Calculated properties

- In₄Al₃GaO₁₂ [R3, no. 146]: SevenNet-l3i5 (machine-learned potential) volume of the conventional unit cell (hexagonal axes) 647.8 Å³, number of formula units Z 3
- PdSeO4 [C2/c]: SevenNet-l3i5 (machine-learned potential) unit cell volume 406.9 Å³, number of atoms in the cell 24
- CaMgC₂N₄ [R-3m, no. 166]: r²SCAN volume of the conventional unit cell (hexagonal axes) 303.3 Å³, number of atoms in the cell 24, volume per atom 12.64 Å³
- Cr3Si-type Nb₃Pt: r²SCAN unit cell volume 138.1 Å³, number of atoms in the cell 8, volume per atom 17.26 Å³
- ordered FeSi₀.₂₅Ge₀.₇₅ [Im-3m, no. 229]: TPSS cell volume V (16 atoms) 182.7 Å³
- MnP-type PdSi [Pnma]: GGA-PBEsol unit cell volume (8 atoms) 116.3 Å³
- K₂TiTeO₆ [Fm-3m, no. 225]: r2SCAN+rVV10 unit cell volume (40 atoms) 472.8 Å³
- WRu₃ [P6₃/mmc, no. 194]: r²SCAN volume of the conventional unit cell 112.4 Å³, number of formula units Z 2
- Mg₃Cd₃S₅Se [P3m1, no. 156]: r²SCAN unit cell volume 295.1 Å³, number of atoms in the cell 12, volume per atom 24.59 Å³
- Hf2ZrTiO8 [Pmm2]: SevenNet-0 (machine-learned potential) volume of the unit cell 133.1 Å³, number of atoms in the cell 12
- SiSe₂O₆ [P2₁/c, no. 14]: r²SCAN volume of the unit cell (Z = 2) 236.4 Å³
- ScCuSO [R3m, no. 160]: MACE-MPA-0 (machine-learned potential) unit-cell volume (hexagonal axes, 12 atoms) 202.9 Å³